Within r2SCAN+rVV10 with HSE06 band edges, interstitial Br in K8At5Br3 (R-3m) is found to have a donor level (+/0) above Ev of 1.46 eV, a donor level (+/0) below Ec of 2.56 eV, an acceptor level (0/-) above Ev of 1.91 eV and an acceptor level (0/-) below Ec of 2.11 eV. A Ge-on-Cu antisite in stannite Cu2CdGeTe4 was studied in r2SCAN+rVV10 with HSE06 band edges (remark: further charges may be stable), where its donor level (+/0) above Ev equals 0.67 eV and its donor level (+/0) below Ec equals 0.02 eV.